Simulation summary

Formula	Symmetry	System	Theory	Remark	Result
orthorhombic BaIn	Pmma	-	r2SCAN	-	electrons per atom (filled shells, Ba 5p) 5.9; band centre from the Fermi level (filled shells, Ba 5p) -14.19 eV; electrons per atom (filled shells, In 5s) 1.6; band centre from the Fermi level (filled shells, In 5s) -5.02 eV; electrons per atom (filled shells, In 5p) 2.7; band centre from the Fermi level (filled shells, In 5p) -1.23 eV
hexagonal AlCW2	P63/mmc	-	PBEsol	-	formation energy 0.0 eV per atom
monoclinic AcLaS4	Cm	-	r2SCAN+rVV10	-	energy above hull 71 meV/atom; cohesive energy 5.52 eV/atom; density 5.08 g/cm³; formation energy with spin-orbit coupling -2.122 eV/atom
BaZnSnS4	Fdd2	Zn vacancy, site 16b at 0.07 0.13 0.21	r2SCAN+rVV10 with HSE06 band edges	further charges may be stable	zero phonon line (electron capture at charge -1) 1.75 eV; relaxation energy (electron capture at charge -1) 0.59 eV; mean phonon energy (electron capture at charge -1) 28 meV; lower bound on the Huang Rhys factor (electron capture at charge -1) 21.3; classical barrier to nonradiative capture (electron capture at charge -1) 0.57 eV; emission peak if radiative (electron capture at charge -1) 1.16 eV
orthorhombic RhYZr	Pmmn	-	r2SCAN	-	absorption of a small sphere in water (400 to 700 nm) 16 μm²/μm³; absorption of a small sphere in water (700 to 1350 nm) 5.2 μm²/μm³
tetragonal Be12W(101) surface	I4/mmm	Be termination above WBe4	r2SCAN	-	work function 4.7 eV
monoclinic Ag4Au2NiPt	Pm	1/1 SL	PBEsol+DMFT	-	largest lasting moment of a d shell in the paramagnet 0.617 μB; largest instantaneous moment of a d shell 1.040 μB
monolayer WSSe (S side down) on Au(111)	-	-	r2SCAN+rVV10 with HSE06 band edges	this method failed a lab check: a barrier's change between two contacts, against spectra	electron barrier 0.602 eV; hole barrier 1.33 eV
orthorhombic AsO5V	Pna21	-	r2SCAN	-	mean Bader basin volume (V) 6.3 Å³; mean Bader basin volume (As) 8.0 Å³; mean Bader basin volume (O) 15.5 Å³
Mg2Pt5GaB2	P4/mbm	-	r2SCAN	-	electrons per atom (filled shells, B 2p) 2.7; band centre from the Fermi level (filled shells, B 2p) -5.76 eV
BiS2	C2/m	-	HSE06	-	calculated smallest direct gap 2.027 eV
monoclinic AgInSSe(010) surface	Cc	Ag termination above InSeS, from the bulk band edges	HSE06	-	surface ionization energy 6.2 eV
Fe-langasite Fe3NbO14Si2Sr3	-	parallel magnetic moments	DD-RSH-CAM	-	magnetic moment 0.7 μB per atom
monoclinic La5O12Pd2	C2/m	-	r2SCAN	-	magnetisation 0.040 T; spin polarisation at Fermi level -88 %
trigonal Li2O4SiSr	P3121	-	r2SCAN	-	formation energy -2.9 eV per atom
tetragonal Hf4Mn	I4/m	-	r2SCAN	-	permittivity at 633 nm (ε1) 5.6; permittivity at 633 nm (ε2) 20